According to the study of a defect (r2SCAN, along one configuration coordinate), a lead dopant on a bismuth site (PbBi) in Bi6SeO12 (R-3, #148) has a defect's Huang-Rhys factor of 17.3 and a room-temperature width of the acceptor's emission band of 0.55 eV.